Computed values

## Hf0.25Zr0.75O2 in Pbca, random alloy
r²SCAN results
mixing energy: 0.3 meV/atom
mixing enthalpy interaction parameter: 0.005 eV per shared site
theoretical density: 7.14 g/cm3
deviation from Vegard's law, (V − V_Vegard)/V_Vegard: 0.0 %

## NiMn0.5Rh0.5F6 in R-3, random alloy
r²SCAN+U results
mixing energy: 0.8 meV/atom
mixing enthalpy interaction parameter: 0.027 eV per shared site
net magnetic spin moment μ_spin: 0.50 μB/atom
theoretical density: 4.47 g/cm3
deviation from Vegard's law, (V − V_Vegard)/V_Vegard: 0.0 %

## Cu2Hg0.25Fe0.75GeS4 in I-42m, No. 121, chemically disordered alloy
r²SCAN results
mixing energy: 2.3 meV/atom
mixing enthalpy interaction parameter: 0.099 eV per shared site
theoretical density: 4.65 g/cm3
deviation from Vegard's law, (V − V_Vegard)/V_Vegard: -0.1 %

## MgSiAs0.233P1.767 in I-42d, No. 122, chemically disordered alloy
r²SCAN results
mixing energy: 1.8 meV/atom
mixing enthalpy interaction parameter: 0.035 eV per shared site
theoretical density: 2.45 g/cm3
deviation from Vegard's law, (V − V_Vegard)/V_Vegard: -0.1 %

## In0.111Ga0.889Sb in F-43m, No. 216, chemically disordered alloy
r²SCAN+rVV10 results
mixing energy: 5.7 meV/atom
mixing enthalpy interaction parameter: 0.116 eV per shared site
theoretical density: 5.61 g/cm3
deviation from Vegard's law, (V − V_Vegard)/V_Vegard: 0.0 %

## Cu3As0.5Sb0.5Se4 in I-42m, No. 121, chemically disordered alloy
r²SCAN results
mixing energy: 1.2 meV/atom
mixing enthalpy interaction parameter: 0.040 eV per shared site
theoretical density: 5.70 g/cm3
deviation from Vegard's law, (V − V_Vegard)/V_Vegard: 0.0 %

## V0.25Ti0.75O2 in Pbca, No. 61, chemically disordered alloy
r²SCAN results
mixing energy: 9.7 meV/atom
mixing enthalpy interaction parameter: 0.156 eV per shared site
net magnetic spin moment μ_spin: 0.08 μB/atom
theoretical density: 4.21 g/cm3
deviation from Vegard's law, (V − V_Vegard)/V_Vegard: 0.2 %

## Zr0.15W0.85S2 in R3m, No. 160, chemically disordered alloy
r²SCAN+rVV10 results
mixing energy: 46.3 meV/atom
mixing enthalpy interaction parameter: 1.090 eV per shared site
theoretical density: 6.97 g/cm3
deviation from Vegard's law, (V − V_Vegard)/V_Vegard: -1.0 %

## Mg1.762Pd0.238Si in Fm-3m, random alloy
r²SCAN results
mixing energy: 66.7 meV/atom
mixing enthalpy interaction parameter: 0.954 eV per shared site
net magnetic spin moment μ_spin: 0.00 μB/atom
theoretical density: 2.61 g/cm3
deviation from Vegard's law, (V − V_Vegard)/V_Vegard: -0.3 %

## V0.5Fe0.5Pd3 in Pm-3m, No. 221, chemically disordered alloy
r²SCAN results
mixing energy: -0.2 meV/atom
mixing enthalpy interaction parameter: -0.004 eV per shared site
net magnetic spin moment μ_spin: 0.73 μB/atom
theoretical density: 10.71 g/cm3
deviation from Vegard's law, (V − V_Vegard)/V_Vegard: -0.3 %

## LaPd2GaSb in P4/nmm, random alloy
r²SCAN results
mixing energy: -13.4 meV/atom
mixing enthalpy interaction parameter: -0.134 eV per shared site
theoretical density: 8.48 g/cm3
deviation from Vegard's law, (V − V_Vegard)/V_Vegard: 0.1 %

## MgGe0.75Si0.25N2 in Pna21, No. 33, chemically disordered alloy
r²SCAN results
mixing energy: 5.3 meV/atom
mixing enthalpy interaction parameter: 0.113 eV per shared site
theoretical density: 4.13 g/cm3
deviation from Vegard's law, (V − V_Vegard)/V_Vegard: 0.0 %

## Nb3SiGa in P4/mbm, random alloy
r²SCAN results
mixing energy: -26.6 meV/atom
mixing enthalpy interaction parameter: -0.266 eV per shared site
theoretical density: 7.68 g/cm3
deviation from Vegard's law, (V − V_Vegard)/V_Vegard: -0.1 %